Simulation summary

At the r²SCAN level, ZrTi2 in No. 63 shows a magnitude of CQ(Ti) of 8.80 MHz and a highest NQR transition frequency for Ti of 1.88 MHz. According to r²SCAN+rVV10, Ca2AlO3Cl in No. 129 has a magnitude of CQ(Cl) of 0.671 MHz and a highest NQR transition frequency for Cl of 0.335 MHz. At the r²SCAN level, Cu2InGaO4 in No. 164 shows a magnitude of CQ(In) of 56.8 MHz, a highest NQR transition frequency for In of 9.47 MHz, an electric field gradient (EFG) Vzz at gallium nuclei of 4.84 ×10²¹ V/m², an EFG asymmetry parameter η at the Ga site of 0.00, a magnitude of CQ(Ga) of 20.0 MHz and a highest NQR transition frequency for Ga of 10.0 MHz. According to r²SCAN, NiInTiSe3 in No. 11 has a magnitude of CQ(In) of 84.1 MHz, a highest NQR transition frequency for In of 13.9 MHz, an electric field gradient (EFG) Vzz at titanium nuclei of -2.56 ×10²¹ V/m², an EFG asymmetry parameter η at the Ti site of 0.20, a magnitude of CQ(Ti) of 15.3 MHz and a highest NQR transition frequency for Ti of 3.26 MHz. According to r²SCAN+rVV10, CsKHgS2 in No. 67 has a magnitude of CQ(K) of 2.17 MHz, a highest NQR transition frequency for K of 1.08 MHz, an electric field gradient (EFG) Vzz at sulfur nuclei of 16.5 ×10²¹ V/m², an EFG asymmetry parameter η at the S site of 0.05, a magnitude of CQ(S) of 27.6 MHz and a highest NQR transition frequency for S of 13.8 MHz. According to r²SCAN+rVV10, Cs2LaInBr6 in No. 14 has a magnitude of CQ(La) of 12.1 MHz, a highest NQR transition frequency for La of 2.48 MHz, an electric field gradient (EFG) Vzz at indium nuclei of 1.62 ×10²¹ V/m², an EFG asymmetry parameter η at the In site of 0.31, a magnitude of CQ(In) of 30.3 MHz and a highest NQR transition frequency for In of 5.01 MHz. At the r²SCAN level, BaAsTeO6 in No. 149 shows a magnitude of CQ(O) of 6.73 MHz and a highest NQR transition frequency for O of 1.86 MHz. According to r²SCAN, CaAg2TiS4 in I-42m has a magnitude of CQ(S) of 5.52 MHz and a highest NQR transition frequency for S of 3.13 MHz. According to r²SCAN+rVV10, Nb2PtSe4S2 in No. 12 has a magnitude of CQ(S) of 11.2 MHz and a highest NQR transition frequency for S of 5.59 MHz. According to r²SCAN, MgRu2Sn in P4/mmm has a magnitude of CQ(Ru) of 11.9 MHz, a highest NQR transition frequency for Ru of 3.49 MHz, an electric field gradient (EFG) Vzz at tin nuclei of 7.40 ×10²¹ V/m² and an EFG asymmetry parameter η at the Sn site of 0.00. At the r²SCAN level, NaN2HO6 in No. 15 shows a magnitude of CQ(N) of 0.538 MHz, a highest NQR transition frequency for N of 0.410 MHz, an electric field gradient (EFG) Vzz at hydrogen nuclei of 0.24 ×10²¹ V/m², an EFG asymmetry parameter η at the H site of 0.63, a magnitude of CQ(H) of 0.016 MHz and a highest NQR transition frequency for H of 0.015 MHz. At the r²SCAN level, Mg2ZnGa5 in No. 55 shows a magnitude of CQ(Zn) of 1.54 MHz and a highest NQR transition frequency for Zn of 0.460 MHz. According to r²SCAN, Sr2Ca in No. 139 has a magnitude of CQ(Ca) of 0.182 MHz and a highest NQR transition frequency for Ca of 0.039 MHz. At the r²SCAN level, Ba2MgGa3Sn4 in No. 115 shows a magnitude of CQ(Mg) of 1.21 MHz and a highest NQR transition frequency for Mg of 0.362 MHz. According to r²SCAN+rVV10, ZrSbSe4 in No. 12 has a magnitude of CQ(Sb) of 57.2 MHz and a highest NQR transition frequency for Sb of 17.0 MHz. According to r²SCAN, InGaF4 in No. 15 has a magnitude of CQ(Ga) of 26.2 MHz and a highest NQR transition frequency for Ga of 13.1 MHz. According to r²SCAN+rVV10, RbK2TaTe4 in No. 121 has a magnitude of CQ(K) of 3.11 MHz, a highest NQR transition frequency for K of 1.56 MHz, an electric field gradient (EFG) Vzz at tantalum nuclei of 0.65 ×10²¹ V/m², an EFG asymmetry parameter η at the Ta site of 0.00, a magnitude of CQ(Ta) of 49.8 MHz and a highest NQR transition frequency for Ta of 10.7 MHz. According to r²SCAN, Sc3CoAl3Ge2 in No. 189 has a magnitude of CQ(Co) of 20.8 MHz, a highest NQR transition frequency for Co of 4.45 MHz, an electric field gradient (EFG) Vzz at aluminum nuclei of -2.39 ×10²¹ V/m², an EFG asymmetry parameter η at the Al site of 0.30, a magnitude of CQ(Al) of 8.47 MHz and a highest NQR transition frequency for Al of 2.50 MHz. According to r²SCAN, TiNbAl2 in No. 123 has a magnitude of CQ(Nb) of 32.4 MHz, a highest NQR transition frequency for Nb of 5.40 MHz, an electric field gradient (EFG) Vzz at aluminum nuclei of -2.60 ×10²¹ V/m², an EFG asymmetry parameter η at the Al site of 0.18, a magnitude of CQ(Al) of 9.23 MHz and a highest NQR transition frequency for Al of 2.75 MHz. At the r²SCAN level, Y3CoZn in No. 2 shows a magnitude of CQ(Zn) of 8.00 MHz and a highest NQR transition frequency for Zn of 2.25 MHz. According to r²SCAN, Pt6CuIn in No. 123 has a magnitude of CQ(In) of 6.87 MHz and a highest NQR transition frequency for In of 1.15 MHz. According to r²SCAN, ZrCu4Ge2 in No. 136 has a magnitude of CQ(Cu) of 4.89 MHz, a highest NQR transition frequency for Cu of 2.77 MHz, an electric field gradient (EFG) Vzz at germanium nuclei of 5.08 ×10²¹ V/m², an EFG asymmetry parameter η at the Ge site of 0.56, a magnitude of CQ(Ge) of 24.1 MHz and a highest NQR transition frequency for Ge of 3.91 MHz. At the r²SCAN+rVV10 level, LiAlTeSe in No. 9 shows a magnitude of CQ(Al) of 0.701 MHz, a highest NQR transition frequency for Al of 0.194 MHz, an electric field gradient (EFG) Vzz at tellurium nuclei of -28.0 ×10²¹ V/m², an EFG asymmetry parameter η at the Te site of 0.79, an electric field gradient (EFG) Vzz at selenium nuclei of -15.7 ×10²¹ V/m² and an EFG asymmetry parameter η at the Se site of 0.95. According to r²SCAN, Mg2IrCu3 in No. 166 has a magnitude of CQ(Cu) of 44.9 MHz and a highest NQR transition frequency for Cu of 22.6 MHz.